BiSn4Ba in Immm, No. 71
functional: r2SCAN
volume-normalized absorption cross section of a small nanosphere in water (400–700 nm): 13 μm²/μm³
volume-normalized absorption cross section of a small nanosphere in water (700–1350 nm): 3.4 μm²/μm³

Y2O4 in C2/m, No. 12, electrons in the conduction band
functional: HSE06+SOC
thermopower at 300 K for a doping level of 1e+18 cm⁻³: -632 μV/K
thermopower at 300 K for a doping level of 1e+19 cm⁻³: -435 μV/K
thermopower at 300 K for a doping level of 1e+20 cm⁻³: -245 μV/K
thermopower at 300 K for a doping level of 1e+21 cm⁻³: -90 μV/K